Simulation summary

Within DFT-r2SCAN, Ti3SnO8 in Cmmm is found to have a unit cell volume of 259.9 Å³ and a number of formula units Z of 2.
Rb2MgCl2Br2 in I4/mmm was studied in HISS, where its unit cell volume (14 atoms) equals 430.8 Å³.
Within DFT-PBEsol, C₃NbSi₂ in P6₃mc is found to have a unit cell volume of 138.3 Å³ and a number of atoms in the cell of 12.
CaCuSn in P4/nmm was studied in DFT-HSE06, where its unit cell volume equals 141.9 Å³ and its number of atoms in the cell equals 6.
BCFe₂Y₂ in Imma was studied in DFT-HSE06, where its unit cell volume (24 atoms) equals 378.4 Å³ and its volume per atom equals 15.77 Å³.
Within rev-vdW-DF2, Cs₄PbSb₄Sn in I222 is found to have a unit cell volume of 950.8 Å³ and a number of atoms in the cell of 20.
Within DFT-PBE, CdPbSSe in R3m is found to have a unit cell volume (hexagonal axes) of 355.8 Å³ and a number of formula units Z of 3.
Within DFT-r2SCAN, ZnSO₄ (zinc sulphate) in Pnma is found to have a unit cell volume of 274.1 Å³ and a number of atoms in the cell of 24.
Within DFT-r2SCAN, LiO₃Re in Pnma is found to have a unit cell volume (20 atoms) of 200.8 Å³.
Within DFT-r2SCAN, CuGaZr₄ in P4/mcc is found to have a unit cell volume (Z = 2) of 237.2 Å³ and a volume per atom of 19.77 Å³.
Within DFT (LDA), Al₃Ga₂Hf in P-4m2 is found to have a unit cell volume (Z = 1) of 103.4 Å³.
rock-salt LaP in Fm-3m was studied in DFT-PBE, where its unit cell volume (8 atoms) equals 222.0 Å³.
Within DFT-r2SCAN, Al₇GeY₁₂ in I4/mcm is found to have a unit cell volume of 2102 Å³ and a number of formula units Z of 4.
BeO₄Rb₂Si in Cmc2₁ was studied in DFT-r2SCAN, where its unit cell volume (32 atoms) equals 472.0 Å³.
D022 TaPd3 in I4/mmm was studied in DFT-r2SCAN, where its unit cell volume equals 122.2 Å³ and its number of formula units Z equals 2.
copper(I) bromide-IV in P4/nmm was studied in PBE+D3(BJ), where its unit cell volume equals 82.62 Å³ and its number of atoms in the cell equals 4.
Within r2SCAN+rVV10, CN₂Zn₅ in P222₁ is found to have a unit cell volume of 1080 Å³ and a number of atoms in the cell of 80.
ThOSe (thorium oxyselenide) in P4/nmm was studied in DFT-r2SCAN, where its unit cell volume (6 atoms) equals 115.4 Å³.
Within MS-PBEl, Mo₅NbTa₂ in I4/mmm is found to have a unit cell volume of 260.7 Å³ and a number of atoms in the cell of 16.
Within HSE12, AlB₂ (aluminum diboride) in P6/mmm is found to have a unit cell volume (3 atoms) of 25.19 Å³.
Within DFT-r2SCAN, BrEu₂O₄Y in R-3m is found to have a unit cell volume (hexagonal axes) of 411.8 Å³ and a number of atoms in the cell of 24.
Fe₅GeZr in P4/nmm was studied in DFT-r2SCAN, where its unit cell volume (Z = 2) equals 195.3 Å³.
ordered MoTe₁.₅Se₀.₅ in R3m was studied in r2SCAN+rVV10, where its unit cell volume (hexagonal axes, 36 atoms) equals 879.1 Å³.
Fe₂Li₄O₁₆Ti₃V₃ in P1 was studied in r2SCAN+U, where its unit cell volume (Z = 1) equals 282.8 Å³.
Within MACE-MPA-0 (machine-learned potential), Pt₅Ta in P2/m is found to have a unit cell volume of 95.02 Å³ and a number of formula units Z of 1.
Within MACE-MPA-0 (machine-learned potential), CuIn₂Pd₅SbSn in Pm is found to have a unit cell volume of 192.8 Å³, a number of formula units Z of 1 and a volume per atom of 19.28 Å³.
Within WC, chalcopyrite CuInS2 in I-42d is found to have a unit cell volume (16 atoms) of 338.8 Å³.
Within DFT-PBEsol, ordered Cd₀.₈₇₅Hg₀.₁₂₅Te in Cm is found to have a unit cell volume of 1097 Å³ and a number of atoms in the cell of 32.
Within DFT (LDA), AsNaZn in P4/nmm is found to have a unit cell volume of 114.2 Å³, a number of atoms in the cell of 6 and a volume per atom of 19.04 Å³.
VNi5Cu2 in I4/mmm was studied in DFT-r2SCAN, where its unit cell volume equals 173.9 Å³, its number of formula units Z equals 2 and its volume per atom equals 10.87 Å³.
As₃I₄PTe₄ in P3m1 was studied in PET-OMat-S+D3(BJ) (machine-learned potential), where its unit cell volume (12 atoms) equals 372.8 Å³.
Within r2SCAN+rVV10, C₂₄H₂₈Nd₂O₂₆ in P-1 is found to have a unit cell volume of 758.4 Å³ and a number of atoms in the cell of 80.